Simulation summary

CaMg4Au5 in P4/mmm by r²SCAN → 3d-projected local density of states at the Fermi level per eV per calcium atom 0.47, 5d-projected local density of states at the Fermi level per eV per gold atom 0.050
Hg<sub>3</sub>SeS<sub>2</sub> in Cmc2<sub>1</sub> by r2SCAN+rVV10 → 5d-projected local density of states at the Fermi level per eV per mercury atom 0.001, 4p-projected local density of states at the Fermi level per eV per selenium atom 0.007, 3p-projected local density of states at the Fermi level per eV per sulfur atom 0.006
Na3RhO4 in P2/c by r²SCAN → 4d-projected local density of states at the Fermi level per eV per rhodium atom 0.77, 2p-projected local density of states at the Fermi level per eV per oxygen atom 0.21
GaSc<sub>4</sub>N<sub>2</sub>S in P-6m2 by r²SCAN → 3d-projected local density of states at the Fermi level per eV per scandium atom 0.65, 4s-projected local density of states at the Fermi level per eV per gallium atom 0.026, 4p-projected local density of states at the Fermi level per eV per gallium atom 0.32, 2p-projected local density of states at the Fermi level per eV per nitrogen atom 0.032, 3p-projected local density of states at the Fermi level per eV per sulfur atom 0.039
La6Bi3SbTe2 in C2/m by r2SCAN+rVV10 → 5d-projected local density of states at the Fermi level per eV per lanthanum atom 0.56, 4f-projected local density of states at the Fermi level per eV per lanthanum atom 0.094, 6s-projected local density of states at the Fermi level per eV per bismuth atom 0.002, 6p-projected local density of states at the Fermi level per eV per bismuth atom 0.084, 5s-projected local density of states at the Fermi level per eV per antimony atom 0.002, 5p-projected local density of states at the Fermi level per eV per antimony atom 0.073
Pt<sub>5</sub>NiTe<sub>12</sub> in C2/m by r2SCAN+rVV10 → 3d-projected local density of states at the Fermi level per eV per nickel atom 0.70, 5d-projected local density of states at the Fermi level per eV per platinum atom 0.15, 5s-projected local density of states at the Fermi level per eV per tellurium atom 0.015, 5p-projected local density of states at the Fermi level per eV per tellurium atom 0.30
Sn<sub>3</sub>Ti<sub>5</sub>S in P6<sub>3</sub>/mcm by r²SCAN → 3d-projected local density of states at the Fermi level per eV per titanium atom 1.00, 5s-projected local density of states at the Fermi level per eV per tin atom 0.004, 5p-projected local density of states at the Fermi level per eV per tin atom 0.062, 3p-projected local density of states at the Fermi level per eV per sulfur atom 0.067
RhMn<sub>4</sub>Ta<sub>5</sub> in P4/mmm by r²SCAN → 5d-projected local density of states at the Fermi level per eV per tantalum atom 0.34, 3d-projected local density of states at the Fermi level per eV per manganese atom 0.24, 4d-projected local density of states at the Fermi level per eV per rhodium atom 0.52